Computed values

With r2SCAN + spin-orbit coupling, we obtain for electrons in the conduction band of BaSr2O3 (Immm) a Seebeck coefficient (1e+18 cm⁻³ doping, 300 K) of -495 uV/K, a Seebeck coefficient (1e+19 cm⁻³ doping, 300 K) of -303 uV/K, a Seebeck coefficient (1e+20 cm⁻³ doping, 300 K) of -139 uV/K and a Seebeck coefficient (1e+21 cm⁻³ doping, 300 K) of -35 uV/K.
With r2SCAN+rVV10, we obtain for Cs3HICl (P21/m) a heat of formation of -1.44 eV atom⁻¹.
With DFT (r2SCAN), we obtain for NiPd2Zn3 (P4/mmm) an orbital-resolved DOS at E_F for Ni 3d (eV⁻¹ per Ni atom) of 0.55, an orbital-resolved DOS at E_F for Pd 4d (eV⁻¹ per Pd atom) of 0.13 and an orbital-resolved DOS at E_F for Zn 3d (eV⁻¹ per Zn atom) of 0.008.
With DFT (PBEsol), we obtain for RbAlPH (P63mc) a directionally averaged hole effective mass (harmonic mean) of 0.958 m0.
Calculations on WRu3 (Pmmn) with DFT (r2SCAN) yield a ħω_p (intraband, unscreened) of 5.44 eV, a smallest principal value of unscreened ħω_p of 4.55 eV, a lowest plasmon frequency of 11.04 eV, a solar-weighted absorptance of an optically thick sample of 33 %, a daylight transmittance of a 10 nm film of 11 % and a width of the photon-energy range with hyperbolic dispersion of 0.00 eV.
Calculations on Sc4SnO (C2/c) with DFT (r2SCAN) yield an average QTAIM atomic volume of Sc of 16.7 Å^3, an average QTAIM atomic volume of Sn of 37.5 Å^3 and an average QTAIM atomic volume of O of 12.1 Å^3.
With DFT (r2SCAN), we obtain for Hf2PS (R3m) an EFG V_zz (P) of 0.19 ×10²¹ V/m², an asymmetry parameter η of the P EFG tensor of 0.00, an EFG V_zz (S) of 0.97 ×10²¹ V/m², an asymmetry parameter η of the S EFG tensor of 0.00, an unsigned quadrupole coupling constant (QCC) of S of 1.63 MHz and a S NQR frequency ν_NQR (highest line) of 0.814 MHz.
Calculations on In2S3 (diindium trisulfide) (R-3) with DFT (r2SCAN) yield a K/G of 2.31, a compressional wave velocity of 4.53 km/s, a sound velocity v_T (shear mode) of 2.37 km/s, a Debye sound velocity v_D of 2.65 km/s, a Θ_D of 277 K and a theoretical minimum κ_L of 0.64 W/(m·K).
With DFT (r2SCAN), we obtain for NiAs-type CrSe (P63/mmc) a calculated VBM–CBM gap of 0.00 eV.
With r2SCAN+U+rVV10, we obtain for InTiSnCl6 (C2) a magnetic moment at the Ti site of 0.83 μB.
Calculations on La on Ca's site in CaHfS3 (Pnma) (in the growth that favours it most) with r2SCAN with HSE06 band edges yield an E_form at the VBM (q = +1) of -2.17 eV and an E_form at the VBM (q = 0) of 0.17 eV.
Calculations on LiScSn2O6 (R3) with N12-SX yield a mean atomic volume of 11.5 A^3/atom.
With HSEsol, we obtain for NiAg5 (Cmmm) a calculated VBM–CBM gap of 0.00 eV.
With r2SCAN+rVV10, we obtain for P4/mmm TiAl(101) on Cmcm Ca3VN3(010) (remark: this method failed a lab check: work of separation) an interfacial work of separation of 1.87 J m-2.
With hybrid DFT (HSE06), we obtain for Cs4AuHF2 (P2/m) a calculated VBM–CBM gap of 3.13 eV.
With DFT (r2SCAN), we obtain for Zr6VRh5 (Immm) an EFG V_zz (V) of -0.79 ×10²¹ V/m², an asymmetry parameter η of the V EFG tensor of 0.37, an unsigned quadrupole coupling constant (QCC) of V of 0.992 MHz and a V NQR frequency ν_NQR (highest line) of 0.210 MHz.